DFT results

1. W2Cu (P-3m1): EAM (force field) unit cell volume (3 atoms) 45.87 Å³
2. InGa2P2Sb (Imm2): PET-OMat-S (machine-learned potential) unit cell volume (Z = 2) 304.4 Å³, volume per atom 25.37 Å³
3. orthorhombic Ti3Co (Immm): DFT-PBEsol unit cell volume 114.8 Å³, number of atoms in the cell 8
4. hexagonal SiP (P63/mmc): DFT (r2SCAN) unit cell volume (Z = 4) 171.7 Å³
5. monoclinic Cu4Al3 (C2/m): DFT-PBEsol unit cell volume 178.6 Å³, number of formula units Z 2
6. L10 AuCu (P4/mmm): PET-OMAD-S (machine-learned potential) unit cell volume (2 atoms) 28.37 Å³
7. tetragonal Ti2NiPd (P4mm): PET-OMat-S (machine-learned potential) unit cell volume (4 atoms) 59.17 Å³, volume per atom 14.79 Å³
8. tetragonal SrHBr (P4/nmm): DFT (r2SCAN) unit cell volume (6 atoms) 130.9 Å³
9. triclinic MoFeCo3 (P1): DFT (r2SCAN) unit cell volume 59.98 Å³, number of formula units Z 1
10. FeSi-type MnSi: B3LYP unit cell volume (8 atoms) 106.8 Å³
11. tetragonal CaFe2SiP (I4mm): hybrid DFT (HSE06) unit cell volume (10 atoms) 145.2 Å³
12. orthorhombic MnSnOCl2 (Cmcm): r2SCAN+U+rVV10 unit cell volume (20 atoms) 410.4 Å³
13. orthorhombic Ba4Mg2Fe2O11 (Amm2): DFT (r2SCAN) unit cell volume (Z = 2) 505.0 Å³
14. cubic ScZr3N3 (Pm-3m): DFT (r2SCAN) unit cell volume (7 atoms) 94.99 Å³, volume per atom 13.57 Å³
15. HfZr3S8 (C2/m): SevenNet-l3i5 (machine-learned potential) (remark: doubtful: it relaxed to a cell whose proportions differ from the given one's by over 8%) unit cell volume 490.2 Å³, number of formula units Z 2, volume per atom 20.42 Å³
16. tetragonal Sc5CN4 (I4/m): r2SCAN+rVV10 unit cell volume 231.6 Å³, number of atoms in the cell 20, volume per atom 11.58 Å³
17. monoclinic CaPbCrCl6 (Cc): r2SCAN+U+rVV10 unit cell volume (36 atoms) 969.5 Å³
18. cubic WFeSi (F-43m): DFT (r2SCAN) unit cell volume 167.0 Å³, number of atoms in the cell 12
19. orthorhombic AgCuCoSn (Pmmm): SevenNet-0 (machine-learned potential) (remark: doubtful: it relaxed to a cell whose proportions differ from the given one's by over 8%) unit cell volume 62.10 Å³, number of atoms in the cell 4
20. trigonal ZrGe2SiO8 (P3m1): MACE-MPA-0+D3(BJ) (machine-learned potential) unit cell volume (Z = 1) 270.7 Å³, volume per atom 22.56 Å³
21. HfPd6Zn (P4/mmm): DFT (r2SCAN) unit cell volume 121.5 Å³, number of atoms in the cell 8
22. monoclinic CsTlCuCl6 (C2): r2SCAN+rVV10 unit cell volume (Z = 2) 567.0 Å³
23. rhombohedral AlInGa2S6 (R3): DFT-PBEsol unit cell volume (hexagonal axes) 560.8 Å³, number of formula units Z 3
24. tetragonal Ca3Mg2Al (P4/mmm): DFT (r2SCAN) unit cell volume 175.3 Å³, number of formula units Z 1